First-principles data

At the r²SCAN level, In4Ga3Sn2 in C2/c shows a plasma frequency of 5.40 eV, a rms Fermi velocity of 8.20 ×10⁵ m/s, a resistivity times mean free path of 14.8 ×10⁻¹⁶ Ω m², a lowest plasma frequency of 4.91 eV, a highest plasma frequency of 6.22 eV and a resistivity times mean free path along best axis of 11.8 ×10⁻¹⁶ Ω m².

According to r²SCAN, NaNd₂RuO₆ in P2₁/c has a vibrational free energy (50 K) of 60 meV/atom, a vibrational free energy (100 K) of 58 meV/atom, a vibrational free energy (200 K) of 48 meV/atom, a vibrational free energy (298 K) of 30 meV/atom, a vibrational free energy (600 K) of -63 meV/atom and a vibrational free energy (1000 K) of -242 meV/atom.

According to r2SCAN+rVV10, I4/mcm Ta2Si(211) on I4/mmm Y2BiO2(001) has a work of separation of 2.66 J/m², a shortest distance across of 3.00 Å and a contact potential of 0.457 eV.

According to r²SCAN, Pd₁₂AuSn₃ in P4/mmm (-1% uniaxial strain along [001]) has a density of states within about 0.4 eV of the Fermi level of 0.675 states/eV per atom, an energy relative to the unstrained cell of 0.434 meV/atom and a uniaxial stress, positive in tension of -0.836 GPa.